Calculations on MnFe3PdPt5 [Pmm2, orthorhombic] (same cell size and shape as MnFe3PdNi5) with PBEsol (remark: doubtful) yield a density of states N(E) averaged over approximately E_F ± 0.2 eV of 0.911 states/eV per atom, a spin polarization near E_F of 3.52 %, a VRH shear modulus G of 217.0 GPa, an aggregate Young's modulus Y (VRH) of 574.8 GPa, a maximum spin magnetic moment on a single atom of 2.209 μ_B and a Hill-averaged Poisson ratio of 0.324.
With r²SCAN+rVV10, we obtain for the BaSO4 (001) (baryte type)/Pt (111) interface an interfacial separation of 2.27 Å.
With r2SCAN, we obtain for W2Cr3Fe [R-3m, rhombohedral] an average net Bader charge per W atom of 0.02 e, an average net Bader charge per Cr atom of 0.12 e and an average net Bader charge per Fe atom of -0.39 e.
Calculations on Au2AgBi3In2 [C222] with SevenNet-l3i5 (machine-learned potential) (remark: doubtful: it relaxed to a cell whose proportions differ from the given one's by over 8%) yield an E_f of 0.04 eV atom⁻¹.
Calculations on F replacing Te in marcasite-type osmium ditelluride with r²SCAN with HSE06 band edges (remark: further charges may be stable) yield an unpaired-spin count for q = +1 of 0.00, an unpaired-spin count for q = 0 of 1 and an unpaired-spin count for q = -1 of 0.00.
With PBEsol, we obtain for beta-tungsten monoboride (ε = +1% along [001], all other strain components zero) a lowest optical phonon frequency at Γ (imaginary shown as negative) of 155.0 cm^-1.
Calculations on AgCuIn2S4 [I-42m, tetragonal] (+2.25% [001]/[110] shear strain) with HSE06 yield an average nearest-neighbor distance ⟨d_NN⟩ of 2.399 Å, a distance from indium to the closest atom in its first coordination shell of 2.481 Å and a maximum distance from In to its first-shell neighbors of 2.487 Å.
Calculations on Ca4SbPO [I4mm, tetragonal] with HSE06 yield a calculated smallest direct gap of 2.04 eV, a bandgap calculated with spin–orbit coupling (SOC) of 1.72 eV and a calculated direct gap E_g,dir with spin-orbit coupling included of 1.88 eV.
With PBEsol, we obtain for Ba3HfTi2O9 [Amm2, orthorhombic] (biaxially strained by -2.25% in the (010) plane) a hole eff. mass (directional harmonic avg.) of 1.227 mₑ, an E_strained − E_unstrained of 15.32 meV atom⁻¹ and an average of the two in-plane principal stresses (tension taken as positive) of -8.244 GPa.
Calculations on a CsCl-type PrCd (100)/hexagonal GaN (11-20) junction with r²SCAN+rVV10 yield a minimum interfacial distance of 2.30 Å and an interface dipole barrier of -1.79 eV.
With r²SCAN+rVV10, we obtain for amorphous Si45Al42Hf13 oxide (remark: a learned potential made the glass) an electronic dielectric constant ε_el of 2.68 and a static permittivity ε_s of 7.33.
Calculations on spodumene (LiAlSi2O6) with HSE06 yield a smallest interatomic separation of 1.588 Å.